Simulation summary

thallium gallium telluride (TlGaTe2) [I4/mcm], evaluated at temperature T = 300 K by r²SCAN+rVV10 => median speed (heat carriers along the best direction) 1.3 km/s, median lifetime (heat carriers along the best direction) 3.1 ps
picromerite (K2Mg(SO4)2·6H2O) by r2SCAN => electron Frohlich coupling 3.61, electron polaron binding 195 meV, electron polaron mass 1.2 m_e, mean longitudinal polar phonon 51 meV
C16H14ClNO [P2_1] by r²SCAN+rVV10 => calculated band gap 4.09 eV
Ag2GeTeS2 [Cmc2_1] by r²SCAN+rVV10 => density 5.36 g/cm³, cohesive energy 3.37 eV/atom
Ca2Pd3Ge [R-3m], Pd 3d core level, reference: palladium, in space group 225 by r2SCAN => binding energy from the Fermi level 336.55 eV, binding energy shift 1.47 eV, initial state part of the shift 0.76 eV, screening part of the shift 0.71 eV
zircon-type YAsO4 [I41/amd] by r2SCAN => formation energy -2.62 eV/atom
Sc6AsTe3Se2 [C2/m] by r2SCAN => reflectance (450 nm) 25 %, reflectance (550 nm) 24 %, reflectance (633 nm) 30 %, reflectance (650 nm) 32 %
C20H26N4NiO8 [P-1] by r²SCAN+rVV10 => electrons per atom (filled shells, N 2p) 3.1, band centre from the valence band top (filled shells, N 2p) -6.21 eV, electrons per atom (filled shells, H 1s) 0.6, band centre from the valence band top (filled shells, H 1s) -6.88 eV, electrons per atom (filled shells, Ni 3d) 8.5, band centre from the valence band top (filled shells, Ni 3d) -1.51 eV
Al3GaSc2 [Pmm2] by r2SCAN => elastic constant (C11) 138 GPa, elastic constant (C12) 49.6 GPa, elastic constant (C13) 47.7 GPa, elastic constant (C22) 196 GPa, elastic constant (C23) 52.7 GPa, elastic constant (C33) 196 GPa
Nb12Sn3Ge [Pmmm] by r2SCAN => absorption of a small sphere in water (400 to 700 nm) 11 μm²/μm³, absorption of a small sphere in water (700 to 1350 nm) 4.2 μm²/μm³
InZnTi6 [P4/mmm] by r2SCAN => states at the Fermi level per eV per atom of its element (Ti 3d) 0.97, states at the Fermi level per eV per atom of its element (Zn 3d) 0.018, states at the Fermi level per eV per atom of its element (In 5s) 0.008, states at the Fermi level per eV per atom of its element (In 5p) 0.10
amorphous La53Hf47 oxide by r²SCAN+rVV10 (remark: a learned potential made the glass) => mean Born charge (Hf) 4.75 e, mean Born charge (La) 4.16 e, mean Born charge (O) -2.56 e